First-principles data

monoclinic BaGeSiS₄ [P2₁/m], iron substitutional on germanium, in the growth limit that most favours this defect; r²SCAN+rVV10 with HSE06 band edges; formation energy with Fermi level at valence band top (charge +2): 0.47 eV; formation energy with Fermi level at valence band top (charge +1): -0.13 eV; formation energy with Fermi level at valence band top (charge 0): 0.81 eV; formation energy with Fermi level at valence band top (charge -1): 3.46 eV; formation energy with Fermi level at valence band top (charge -3): 9.63 eV
tetragonal hafnium silicate [I4₁/amd], neodymium substitutional on hafnium, in the growth limit that most favours this defect; r²SCAN with HSE06 band edges (remark: further charges may be stable); formation energy with Fermi level at valence band top (charge +1): 3.60 eV; formation energy with Fermi level at valence band top (charge 0): 3.01 eV; formation energy with Fermi level at valence band top (charge -1): 3.84 eV
monoclinic InGa₂As₃ [Cc], gallium self-interstitial, in the growth limit that most favours this defect; r²SCAN+rVV10 with HSE06 band edges (remark: further charges may be stable); formation energy with Fermi level at valence band top (charge +3): 2.16 eV; formation energy with Fermi level at valence band top (charge +2): 1.96 eV; formation energy with Fermi level at valence band top (charge +1): 1.96 eV; formation energy with Fermi level at valence band top (charge 0): 2.96 eV
8H-zinc sulfide [P6₃mc], zinc self-interstitial, in the growth limit that most favours this defect; r²SCAN with HSE06 band edges (remark: further charges may be stable); formation energy with Fermi level at valence band top (charge +2): -1.28 eV; formation energy with Fermi level at valence band top (charge +1): 0.99 eV; formation energy with Fermi level at valence band top (charge 0): 3.37 eV
quartz-type aluminum arsenate, nitrogen substitutional on oxygen, growth environment most conducive to this defect, lattice site 6c (0.12, 0.71, 0.79); r²SCAN with HSE06 band edges; formation energy with Fermi level at valence band top (charge +1): 2.78 eV; formation energy with Fermi level at valence band top (charge 0): 4.24 eV; formation energy with Fermi level at valence band top (charge -1): 7.91 eV
tetragonal LaBiCu₂O₂S₂ [P4mm], lead substitutional on bismuth, in the growth limit that most favours this defect; r²SCAN with HSE06 band edges; formation energy with Fermi level at valence band top (charge 0): 1.13 eV; formation energy with Fermi level at valence band top (charge -1): 1.15 eV
tetragonal In₂AsP [I4̄2d], nickel substitutional on indium, in the growth limit that most favours this defect; r²SCAN+rVV10 with HSE06 band edges; formation energy with Fermi level at valence band top (charge +1): 2.04 eV; formation energy with Fermi level at valence band top (charge 0): 1.99 eV; formation energy with Fermi level at valence band top (charge -1): 2.47 eV; formation energy with Fermi level at valence band top (charge -2): 3.74 eV
spinel magnesium scandium sulfide, scandium self-interstitial, in the growth limit that most favours this defect; r²SCAN with HSE06 band edges (remark: further charges may be stable); formation energy with Fermi level at valence band top (charge +3): -4.21 eV; formation energy with Fermi level at valence band top (charge +2): -2.46 eV; formation energy with Fermi level at valence band top (charge +1): -0.28 eV; formation energy with Fermi level at valence band top (charge 0): 2.13 eV; formation energy with Fermi level at valence band top (charge -1): 4.98 eV
Mg3HgSe4 [P-43m], F on Se's site, in the growth that favours it most; r²SCAN+rVV10 with HSE06 band edges; formation energy with Fermi level at valence band top (charge +1): 0.22 eV; formation energy with Fermi level at valence band top (charge 0): 2.37 eV; formation energy with Fermi level at valence band top (charge -1): 3.73 eV
monoclinic vanadium oxytrifluoride [P2₁/c], sulfur substitutional on fluorine, Wyckoff position 4e at (0.15, 0.64, 0.05), chemical potentials fixed by the host's decomposition products; r²SCAN+rVV10 with HSE06 band edges; formation energy with Fermi level at valence band top (charge +3): -5.15 eV; formation energy with Fermi level at valence band top (charge +2): -3.00 eV; formation energy with Fermi level at valence band top (charge 0): 4.16 eV; formation energy with Fermi level at valence band top (charge -1): 9.11 eV
tetragonal dysprosium niobate [I4₁/a], zirconium substitutional on dysprosium, in the growth limit that most favours this defect; r²SCAN with HSE06 band edges (remark: further charges may be stable); formation energy with Fermi level at valence band top (charge +1): -3.82 eV; formation energy with Fermi level at valence band top (charge 0): 0.56 eV
monoclinic Hg₂(AsO₄)F [C2/c], vacant arsenic site, in equilibrium with the host's decomposition products; r²SCAN with HSE06 band edges (remark: further charges may be stable); formation energy with Fermi level at valence band top (charge +3): 1.30 eV; formation energy with Fermi level at valence band top (charge +2): 1.59 eV; formation energy with Fermi level at valence band top (charge +1): 3.14 eV; formation energy with Fermi level at valence band top (charge 0): 4.68 eV; formation energy with Fermi level at valence band top (charge -1): 6.50 eV; formation energy with Fermi level at valence band top (charge -2): 8.68 eV